We ran DFT-r2SCAN on CuKAsO₄ (I4̄) and found that its unit cell volume (14 atoms) is 222.6 Å³. We ran TM on BaCaO2 (P4/mmm) and found that its unit cell volume is 72.01 Å³ and its number of atoms in the cell is 4. We ran DFT-PBEsol on GaCu₂La (R3̄m) and found that its unit cell volume (hexagonal axes) is 226.4 Å³, its number of formula units Z is 3 and its volume per atom is 18.87 Å³. We ran r2SCAN+D3 on Se₂S₆I₂ (C2/c) and found that its unit cell volume (40 atoms) is 1274 Å³.